With DFT (r2SCAN), we obtain for TiGe3O8 (P2/m) a lattice constant a of 4.467 Å, a lattice constant b of 2.883 Å and a lattice constant c of 8.938 Å.
Calculations on BeZn3Te4 (I-42m, #121) with PBEsol+D3 yield a theoretical band gap of 1.67 eV.
With MACE-MPA-0 (machine-learned potential), we obtain for PdAgO2 (Pmmm, #47) (biaxial ε_∥ = +2%, (001) plane) a lowest optical phonon at the zone centre (negative if imaginary) of 99.11 cm⁻¹.
Calculations on ScMgZn2 (Fm-3m, #225) with DFT (r2SCAN) yield an electrons per atom (filled shells, Sc 3d) of 2.5, a band centre from the Fermi level (filled shells, Sc 3d) of -1.80 eV, an electrons per atom (filled shells, Zn 3d) of 10 and a band centre from the Fermi level (filled shells, Zn 3d) of -7.58 eV.
Calculations on Ta2TiSiC4 (P3m1, #156) (ordered, space group P3m1, 40% unlike pairs) with DFT (PBEsol) yield a volume of 12.7 Å³/atom.
With hybrid DFT (HSE06), we obtain for BaCrS3 (Cm) a theoretical band gap of 0.00 eV.
With DFT (r2SCAN), we obtain for LaAuCuGa2(1 1 0) (P4/nmm, #129) (8.7 Å thick layer) a surface energy of 1.13 J/m2.
Calculations on an O vacancy defect (Vac_O) in Sr3ZnPdO6 (R-3c, #167) with r2SCAN with HSE06 band edges yield a zero phonon line (electron capture at charge +1) of 2.08 eV, a relaxation energy (electron capture at charge +1) of 0.88 eV, a mean phonon energy (electron capture at charge +1) of 46 meV, a lower bound on the Huang Rhys factor (electron capture at charge +1) of 19.2, a classical barrier to nonradiative capture (electron capture at charge +1) of 0.41 eV and an emission peak if radiative (electron capture at charge +1) of 1.20 eV.
Calculations on Ac4AuS7 (C2/m, #12) with r2SCAN+rVV10 yield a states at the Fermi level of 0.034 per eV per atom.
With DFT (r2SCAN), we obtain for FrY3F10 (Fm-3m) an electron density of states mass of 2.1 m_e, an effective density of conduction states at 300 K of 7.5e+19 per cm³, a distance to the next conduction band of 0.44 eV, a hole mass of 11 m_e, a hole density of states mass of 27 m_e and an effective density of valence states at 300 K of 3.5e+21 per cm³.
Calculations on FePdOTe (P4/nmm, #129) (calculated at 300 K) with DFT (r2SCAN) (remark: metallic, and in good metals electrons carry most of the heat; the lattice part leaves out scattering by electrons, so may be too high) yield a lattice thermal conductivity of 3.3 W/(m K), an isotopically pure lattice thermal conductivity of 3.3 W/(m K), a lattice thermal conductivity in 100 nm grains of 3.0 W/(m K), a lattice thermal diffusivity of 1.5 mm²/s, an isochoric heat capacity of 2.23 MJ/(m³ K) and a heat capacity weighted anharmonic linewidth percent of frequency of 4.0.
Calculations on Ba4RhAgZn2 (P-6m2, #187) with DFT (r2SCAN) yield a superconducting temperature at other mu star (0.10) of 0.00 K and a superconducting temperature at other mu star (0.16) of 0.00 K.
Calculations on SrMgSb2 (Pnma, #62) with r2SCAN+rVV10 yield an energy above hull of 21 meV/atom, a cohesive energy of 3.21 eV/atom, a density of 4.95 g/cm³ and a formation energy with spin-orbit coupling of -0.868 eV/atom.
With DFT (r2SCAN), we obtain for Fe4Pt(1 0 1) (I4/mmm, #139) a work function of 4.02 eV.
Calculations on Ba4Sb2O(101) [I4/mmm]/TlBiTe2(0001) [R-3m] with r2SCAN+rVV10 yield a work of separation of 0.772 J/m², a shortest distance across of 3.21 Å and an interface dipole of -1.36 eV.
Calculations on BaMnO3 (P63cm) with r2SCAN+U yield a nearest neighbours (Mn–O) of 1.90 Å and a nearest neighbours (Ba–O) of 2.82 Å.